r²SCAN run on YRuAl11 (C2/m) finished: nearest neighbours (Al–Al) = 2.59 Å, nearest neighbours (Ru–Al) = 2.59 Å, nearest neighbours (Y–Al) = 3.22 Å
r2SCAN+rVV10 run on monoclinic LaAgTe2 (P2/m) finished: nearest neighbours (Ag–Te) = 2.81 Å, nearest neighbours (La–Te) = 3.18 Å
r²SCAN run on monoclinic Hf3ZnGa3 (C2/m) finished: nearest neighbours (Zn–Ga) = 2.41 Å, nearest neighbours (Ga–Ga) = 2.49 Å, nearest neighbours (Hf–Ga) = 2.76 Å
r2SCAN+rVV10 run on monoclinic AsP3 (Pm) finished: nearest neighbours (P–P) = 2.23 Å, nearest neighbours (As–P) = 2.33 Å
r²SCAN run on hexagonal Ca3Mg3In2 (P-62m) finished: nearest neighbours (Mg–In) = 3.08 Å, nearest neighbours (Ca–In) = 3.25 Å
r²SCAN run on triclinic NbPd4Au2 (P1) finished: nearest neighbours (Nb–Pd) = 2.62 Å, nearest neighbours (Pd–Pd) = 2.73 Å, nearest neighbours (Pd–Au) = 2.75 Å
r2SCAN+rVV10 run on tetragonal Cs2KCa2Br7 (I4/mmm) finished: nearest neighbours (Ca–Br) = 2.81 Å, nearest neighbours (Cs–Br) = 3.55 Å, nearest neighbours (K–Br) = 3.87 Å
r²SCAN run on monoclinic Co7Al3 (C2/m) finished: nearest neighbours (Co–Co) = 2.42 Å, nearest neighbours (Co–Al) = 2.43 Å
r²SCAN run on orthorhombic BaCN2 (Pnma) finished: nearest neighbours (C–N) = 1.23 Å, nearest neighbours (Ba–N) = 2.79 Å
r2SCAN+rVV10 run on Zn(O2)F2 (P2/c) finished: nearest neighbours (O–O) = 1.21 Å, nearest neighbours (Zn–F) = 2.03 Å
r2SCAN+rVV10 run on monoclinic C14H12CdN6O2S2 (P21/c) finished: nearest neighbours (Cd–N) = 2.32 Å
r2SCAN+rVV10 run on monoclinic C6H12N2O8S3Zn (P21) finished: nearest neighbours (H–O) = 0.97 Å, nearest neighbours (H–C) = 1.09 Å, nearest neighbours (C–O) = 1.24 Å, nearest neighbours (N–C) = 1.31 Å, nearest neighbours (C–S) = 1.73 Å, nearest neighbours (Zn–O) = 2.02 Å